Calculated properties

r2SCAN gives ZnAlON (Pmc21) (at 300 K) a median free path (heat carriers) of 180 nm, a median speed (heat carriers) of 4.0 km/s and a median lifetime (heat carriers) of 46 ps.